Within r2SCAN+rVV10, C5H4N2O5Sr in P21/c is found to have a modulus of rigidity (G) of 21.8 GPa, a Young's modulus (Y) of 57.2 GPa, a Poisson's ratio of 0.31, a density ρ of 2.61 g/cm^3, an inverse volume compressibility of 47.0 GPa and an elastic anisotropy index Aᵁ of 2.1. Within PET-MAD-S 1.6+D3(BJ) (machine-learned potential), CuAg3Cd2Ge2Se4Te4 in P1 is found to have a formation energy from the elements of -0.27 eV/atom. Sr2CoIn2O6 in C2/m was studied in TPSS (remark: doubtful: it includes the strain energy of another functional's geometry), where its formation energy from the elements equals -1.59 eV/atom. Within r2SCAN, W6MoCr in P4/mmm is found to have a real part of the relative permittivity at 633 nm of 4.4 and an optical dielectric constant (imaginary part, 633 nm) of 23. Within r2SCAN, SrAlSi in P-6m2 (remark: metallic, and in good metals electrons carry most of the heat) is found to have an electronic thermal conductivity from the Wiedemann–Franz law at 300 K of 15 W/m-K, a B/G of 1.32, a compressional wave velocity of 5.97 km s⁻¹, a speed of sound (transverse waves) of 3.67 km s⁻¹, an average sound velocity of 4.05 km s⁻¹, a Debye temperature of 413 K and a minimum lattice thermal conductivity κ_min of 0.87 W/m-K. Within r2SCAN + SOC, Ag2S in Cmcm is found to have a S (undoped, τ ∝ 1/DOS, 900 K) of -795 μV/K. Ni8Zn in I4/mmm (+2% uniaxial strain along [110]) was studied in HSE06, where its net spin moment equals 0.61 μ_B/atom. SrInAlTe4 in P4/nbm was studied in HSE06 + SOC, where its undoped electrical conductivity over relaxation time at 900 K equals 0.0030 ×10¹⁸ per Ω m s. Within r2SCAN, TbMn4Al8 in I4/mmm (remark: 4f moments left out) is found to have a maximum local magnetic moment of 2.76 μ_B, a net magnetization of 0.00 T, a spin polarization ratio at the Fermi energy (absolute value) of 0.00 % and an energy by which FM order is favored over the best competing order of -21 meV per magnetic atom. Na2NiH4 in I4/mmm was studied in r2SCAN shifted to the HSE06 gap, where its ordinary-ray index of refraction at a wavelength of 589 nm equals 1.86 and its refractive index along the c axis at 589 nm equals 2.01. Cd(BH4)2 in P42nm was studied in r2SCAN (remark: signs depend on the cell's orientation), where its SHG coefficient d33 equals 2.33 pm/V and its SHG coefficient d31 equals -0.28 pm/V. Within r2SCAN, SrCaZn2 in R3m is found to have an energy above the hull (EAH) of 21 meV atom⁻¹, an atomization energy per atom of 1.92 eV/atom and a density ρ of 3.39 g/cm^3. BaBi2O4 in C2/m was studied in r2SCAN+rVV10, where its B/G equals 1.56, its compressional wave velocity equals 2.64 km s⁻¹, its speed of sound (transverse waves) equals 1.55 km s⁻¹, its average sound velocity equals 1.72 km s⁻¹, its Debye temperature equals 193 K and its minimum lattice thermal conductivity κ_min equals 0.45 W/m-K. Within r2SCAN shifted to the HSE06 gap, Sr3CrN4 in Pmn21 is found to have a calculated blueshift of the absorption onset from the bandgap of 0.22 eV, a lowest photon energy with direct absorption coefficient α_dir ≥ 10 μm⁻¹ of 2.96 eV, a direct optical absorption coefficient α at λ = 589 nm of 0.00 per μm and a maximum theoretical PV efficiency for a 0.5-micrometer-thick absorber (direct absorption only) of 8.4 %. Within r2SCAN, Rh3Te4 in C2/m is found to have a reflectivity at 450 nm of 45 %, a reflectivity at 550 nm of 48 %, a reflectivity at 633 nm of 54 % and a reflectivity at 650 nm of 55 %. MnS2 in P-3m1 (at 300 K) was studied in r2SCAN+rVV10, where its third-order anharmonic force in classically sampled thermal configurations as a percent of the harmonic force equals 16, its percentage of the inverse lifetime of heat-carrying phonons due to four-phonon collisions equals 10 and its percent of lattice heat conduction due to interband phonon tunneling equals 0.00. CsTlSO4 in Cmcm was studied in r2SCAN, where its energy above the hull (EAH) equals 33 meV atom⁻¹, its atomization energy per atom equals 4.12 eV/atom, its density ρ equals 5.21 g/cm^3 and its formation energy per atom including spin-orbit coupling equals -1.650 eV/atom. Within r2SCAN, YRu2CP in Cmcm is found to have a modulus of rigidity (G) of 86.7 GPa, a Young's modulus (Y) of 228 GPa, a Poisson's ratio of 0.31, a density ρ of 7.62 g/cm^3, an inverse volume compressibility of 202 GPa and an elastic anisotropy index Aᵁ of 0.24. Within DD-r2SCANH with spin-orbit coupling, wurtzite-derived MgGeN2 is found to have a smallest vertical gap relative to the band gap E_g, both from DD-r2SCANH of 0.00 eV. Sb-121 Moessbauer spectrometry of NiPd2Sb6 in P-31m was studied in r2SCAN, where its Sb Mössbauer isomer shift with respect to InSb equals -1.21 mm/s, its quadrupolar coupling constant at the Sb nucleus equals -3.01 mm/s, its V_zz at the Sb nucleus equals 6.86 ×10²¹ V/m² and its η_Q(Sb) equals 0.57. The Sb_{Sn} defect in Cd3SnTe4 in I-42m (1 in 4) was studied in r2SCAN (remark: doubtful), where its calculated maximum gap around the Fermi energy equals 0.340 eV. Cu2AuSiSe4 in I-42m was studied in r2SCAN, where its calculated band gap in the presence of spin-orbit coupling equals 0.00 eV. Sr2Cu2TeO6Br2 in P21/c was studied in r2SCAN, where its net spin moment equals 0.00 μ_B/atom. Within r2SCAN+DMFT at 600 K, Li4NbV2Mo5N12 in P321 (double counting: following, bands: r2scan, kelvin: 600) is found to have a DMFT magnetic-ion character of the band-edge states (lesser of the two edge values, 0 if there is no gap or a broad band defines it) of 0.00 %. Within PBEsol, Nb4WCr in P4/mmm is found to have an electronic density of states near the Fermi level (within about 0.2 eV) of 1.031 states/eV per atom, a polycrystalline shear modulus in the Voigt-Reuss-Hill approximation of 39.55 GPa, an isotropic Young's modulus in the Voigt–Reuss–Hill (VRH) scheme of 111.7 GPa, a single-crystal elastic constant C11 of 331.5 GPa, a single-crystal elastic constant C12 of 159.2 GPa and a single-crystal elastic constant C13 of 152.7 GPa. Within r2SCAN and r2SCAN+rVV10, WMo2Se2S4 in P3m1 (remark: signs depend on the cell's orientation) is found to have a r22^el of 0.27 pm/V, a r33^el of -0.16 pm/V, a r51^el of -0.13 pm/V and a r13^el of -0.05 pm/V. The V_{O} defect in PoO2 in Fm-3m was studied in r2SCAN with HSE06 band edges, where its E(+2/0) - E_VBM equals 2.27 eV and its E_CBM - E(+2/0) equals 0.31 eV. The (001) surface of U2SbTe in P4/mmm was studied in PET-MAD, where its MLIP molecular adsorption energy of N2 (MLIP-relaxed structures) equals -1.17 eV. Within r2SCAN, Sr2GaIrO6 in C2/m is found to have a d(log moment)/d(log volume) of 0.24 and an inverse volume compressibility of 181 GPa. Within r2SCAN, Tl2TiF6 in R-3m is found to have a ΔE vs. competing phases of 15 meV atom⁻¹. Within r2SCAN, Sr6MgCu2 in Immm is found to have a net spin moment of 0.05 μ_B/atom. Zn2HgAsI3 in Pm (+2.4% biaxial strain in the (010) plane, other dimensions held) was studied in HSE06, where its minimum optical phonon frequency ω_min at the Γ point (imaginary modes negative) equals 25.20 cm-1.